Experimentally, BaSi2 (Pnma) has a linear thermal expansion coefficient of 8.2 10⁻⁶/K (293 to 923 K). At the GGA-PBEsol level, trigonal barium disilicide (BaSi2) shows a mean linear expansion coefficient α at 300 K of 10.38 ppm/K, a Gruneisen gamma at 300 K of 1.122, a Cp(300 K) of 69.57 J/(mol K) and an entropy at 298.15 K of 94.44 J/(mol K).
At the GGA-PBEsol level, SiSeS [I212121] shows a mean linear expansion coefficient α at 300 K of 10.80 ppm/K, a Gruneisen gamma at 300 K of 0.504, a Cp(300 K) of 64.50 J/(mol K) and an entropy at 298.15 K of 85.65 J/(mol K).
As measured, CsI (B2, Pm-3m) at ambient pressure has a standard entropy of 123.1 J/(mol K) (298.15 K). As measured, CsI (CsCl type, Pm-3m) at ambient pressure has a linear thermal expansion coefficient of 48.6 10⁻⁶/K. As measured, CsI (Pm-3m) at ambient pressure has a Grüneisen parameter of 2 (expansion) and a heat capacity of 51.55 J/(mol K) (298 K). According to PET-OMAD-S (machine-learned potential), CsCl-type cesium iodide (CsI) (external pressure of 1 GPa) has a mean linear expansion coefficient α at 300 K of 29.89 ppm/K, a Gruneisen gamma at 300 K of 1.581, a Cp(300 K) of 51.68 J/(mol K) and an entropy at 298.15 K of 117.88 J/(mol K).
At the r²SCAN level, Ru3ZrSi2 [P-3m1] shows a mean linear expansion coefficient α at 300 K of 8.086 ppm/K, a Gruneisen gamma at 300 K of 2.232, a Cp(300 K) of 137.76 J/(mol K) and an entropy at 298.15 K of 157.74 J/(mol K).
At the GGA-PBEsol level, SnCu₂Mg₂Sb [P4̄m2, no. 115] shows a mean linear expansion coefficient α at 300 K of 15.68 ppm/K, a Gruneisen gamma at 300 K of 1.716, a Cp(300 K) of 146.16 J/(mol K) and an entropy at 298.15 K of 203.88 J/(mol K).
At the GGA-PBEsol level, fluorite-type PtAl2 [Fm-3m] shows a mean linear expansion coefficient α at 300 K of 8.077 ppm/K, a Gruneisen gamma at 300 K of 1.524, a Cp(300 K) of 69.60 J/(mol K) and an entropy at 298.15 K of 87.87 J/(mol K).
At the r²SCAN level, BiNb₆Sb [Pm3̄, no. 200] shows a mean linear expansion coefficient α at 300 K of 7.164 ppm/K, a Gruneisen gamma at 300 K of 1.776, a Cp(300 K) of 193.68 J/(mol K) and an entropy at 298.15 K of 263.04 J/(mol K).
At the PET-OMAD-S (machine-learned potential) level, tantalum arsenide (TaAs) [I4₁md, no. 109] shows a mean linear expansion coefficient α at 300 K of 6.609 ppm/K, a Gruneisen gamma at 300 K of 1.556, a Cp(300 K) of 46.86 J/(mol K) and an entropy at 298.15 K of 61.94 J/(mol K).
At the GGA-PBEsol level, CsCl-type HgLi shows a mean linear expansion coefficient α at 300 K of 36.04 ppm/K, a Gruneisen gamma at 300 K of 1.926, a Cp(300 K) of 49.16 J/(mol K) and an entropy at 298.15 K of 79.14 J/(mol K).
Measurements on CdTe (F-43m) find a linear thermal expansion coefficient of 4.9 10⁻⁶/K (300 K), a Grüneisen parameter of -0.85 (limit T to 0 K, from thermal data), a heat capacity of 50.4 J/(mol K) (300 K) and a standard entropy of 95.2 J/(mol K) (cubic, 298 K). According to r²SCAN, cadmium telluride (CdTe) has a mean linear expansion coefficient α at 300 K of 5.856 ppm/K, a Gruneisen gamma at 300 K of 0.620, a Cp(300 K) of 48.90 J/(mol K) and an entropy at 298.15 K of 95.20 J/(mol K).
According to PET-OMAD-S (machine-learned potential), Cr3Si-type PtMo₃ has a mean linear expansion coefficient α at 300 K of 7.276 ppm/K, a Gruneisen gamma at 300 K of 2.272, a Cp(300 K) of 95.96 J/(mol K) and an entropy at 298.15 K of 134.72 J/(mol K).
In the lab, CdSe (P63mc) shows a linear thermal expansion coefficient of 3.8 10⁻⁶/K (300 K) and a heat capacity of 11.8 cal/(mol K). In the lab, CdSe (hexagonal, P63mc) shows a standard entropy of 83.3 J/(mol K) (298 K). According to PET-OMAD-S (machine-learned potential), zinc-blende cadmium selenide (CdSe) [F4̄3m, no. 216] has a mean linear expansion coefficient α at 300 K of 3.129 ppm/K, a Gruneisen gamma at 300 K of 0.339, a Cp(300 K) of 48.20 J/(mol K) and an entropy at 298.15 K of 86.56 J/(mol K).
At the PET-OMAD-S (machine-learned potential) level, Sc₄P₃S [Pm3̄m, no. 221] shows a mean linear expansion coefficient α at 300 K of 10.38 ppm/K, a Gruneisen gamma at 300 K of 1.567, a Cp(300 K) of 178.72 J/(mol K) and an entropy at 298.15 K of 184.64 J/(mol K).
According to r²SCAN, SnAlPt [F4̄3m, no. 216] has a mean linear expansion coefficient α at 300 K of 9.637 ppm/K, a Gruneisen gamma at 300 K of 1.915, a Cp(300 K) of 72.54 J/(mol K) and an entropy at 298.15 K of 104.49 J/(mol K).
According to PET-OMAD-S (machine-learned potential), CsCl-type PtSc has a mean linear expansion coefficient α at 300 K of 14.83 ppm/K, a Gruneisen gamma at 300 K of 2.666, a Cp(300 K) of 49.42 J/(mol K) and an entropy at 298.15 K of 85.90 J/(mol K).
At the r²SCAN level, Mg4Te3Se [P-43m] shows a mean linear expansion coefficient α at 300 K of 5.929 ppm/K, a Gruneisen gamma at 300 K of 0.591, a Cp(300 K) of 187.28 J/(mol K) and an entropy at 298.15 K of 290.08 J/(mol K).